First-principles data

L21 Co2FeAl(100) on a cubic NaBr(100) substrate was studied in r2SCAN+rVV10 (remark: this method failed a lab check: work of separation), where its work of separation equals 0.738 J/m2.
tetragonal Ag4Zn5 (space group I4/mmm, no. 139) was studied in DFT (r2SCAN), where its ħω_p equals 8.90 eV, its RMS Fermi velocity equals 13.9 ×10⁵ m/s, its ρ0λ product equals 8.80 ×10⁻¹⁶ Ω m², its lowest Drude plasma frequency equals 8.89 eV, its plasma frequency along the direction where it is highest equals 8.91 eV and its ρλ product along the best axis equals 8.78 ×10⁻¹⁶ Ω m².
Within DFT (r2SCAN), tetragonal TiFeCo2Ir2Ga2 (space group P-4m2, no. 115) is found to have a shortest Co–Ga distance of 2.54 Å, a shortest Fe–Co distance of 2.54 Å, a shortest Fe–Ir distance of 2.57 Å, a shortest Ir–Ga distance of 2.57 Å and a shortest Ti–Ir distance of 2.58 Å.
The (310) surface of AlF3 (space group P4/mbm) (ending in AlF3 over 2 F, from the bulk band edges) was studied in hybrid DFT (HSE06), where its surface ionisation energy equals 11.85 eV.
Within r2SCAN+rVV10, Ba3MgUS6 (space group R-3c) (at 600 K) is found to have a third- to second-order force ratio F3/F2 in percent at classical thermal displacements of 24, a percent 4-phonon contribution to τ⁻¹ of heat-carrying phonons of 7 and a percentage contribution of tunneling to thermal conductivity of 22.
tetragonal Zr3Fe2Pd (space group P4/mmm, no. 123) was studied in r2SCAN + SOC, where its orbital moment per Fe atom (M ∥ c) equals 0.037 μB.
cubic WCr4Ga (space group F-43m, no. 216) was studied in DFT (r2SCAN), where its electronic density of states N(EF) with SO coupling equals 0.54 per eV per atom.
trigonal Ta2TiSiC4 (space group P3m1, no. 156) was studied in hybrid DFT (HSE06), where its volume per atom equals 12.8 Å^3/atom.
Within r2SCAN+rVV10, CsP7 (space group Pbcm) is found to have a maximum phonon frequency of 488 cm-1, a mean phonon frequency of 255 cm-1, a ΘD from the first moment of the phonon DOS of 488 K, a width of the largest phonon bandgap of 29 cm-1, a vibrational zero-point energy of 47.3 meV atom⁻¹ and a constant-volume specific heat capacity at 298 K of 0.487 J/(g K).
Within hybrid DFT (HSE06), tetragonal CuGaSiTe4 (space group I-4, no. 82) is found to have a calculated smallest valence-to-conduction band separation at the same k-point of 2.11 eV, a calculated Eg^SOC of 1.56 eV, a theoretical density of 5.34 g/cm3 and a decomposition energy (negative if stable) of 13 meV atom⁻¹. Measurements on CuGaSiTe4 (tetragonal) find a density of 5.25 g/cm³ (calculated from X-ray cell).
monoclinic TlNiS (space group P21/c, no. 14) was studied in DFT (LDA), where its bulk modulus B0 equals 44 GPa.
Within r2SCAN+rVV10, monoclinic K2YUS4 (space group P2/m, no. 10) is found to have a calculated band gap in the semiconducting spin channel of 2.97 eV.